formula  space group  theory  remark  result
hexagonal Mn4SiC2As  P-6m2  PET-OMat-S (machine-learned potential)  not the ground state  unit cell volume (Z = 1) 88.40 Å³
Y11Fe4Ga9  Cmmm  DFT (r2SCAN)  -  unit cell volume 1026 Å³; number of atoms in the cell 48
tetragonal Cu2CdO4  I41/a  r2SCAN+U+rVV10  -  unit cell volume (28 atoms) 294.8 Å³; volume per atom 10.53 Å³
tetragonal Ba2ZrTiO6  P4mm  DFT (r2SCAN)  -  unit cell volume 139.5 Å³; number of formula units Z 1
orthorhombic W2Co2Cu3Ni  Fmmm  HSEsol  doubtful: it relaxed to a cell whose proportions differ from the given one's by over 8%  unit cell volume 379.6 Å³; number of atoms in the cell 32
tetragonal Ni2RuBe2  I4/mmm  DFT (r2SCAN)  -  unit cell volume (10 atoms) 99.40 Å³; volume per atom 9.940 Å³
tetragonal SrCdZnSi2  I-4m2  WC  -  unit cell volume 203.6 Å³; number of atoms in the cell 10
Pd3PtTe6  Cm  DFT-PBEsol  -  unit cell volume 462.5 Å³; number of formula units Z 2; volume per atom 23.13 Å³
rock salt ytterbium(II) oxide  -  revTPSS  -  unit cell volume 103.4 Å³; number of atoms in the cell 8
tetragonal TlAs  P4/nmm  vdW-DF-cx  -  unit cell volume 97.29 Å³; number of atoms in the cell 4; volume per atom 24.32 Å³
Tl2Pb(SeO4)2  R-3m  r2SCAN+rVV10  -  unit cell volume (hexagonal axes, 39 atoms) 623.6 Å³; volume per atom 15.99 Å³
rhombohedral Sn2Ge2Si3  R3m  DFT (r2SCAN)  -  unit cell volume (hexagonal axes) 1042 Å³; number of atoms in the cell 42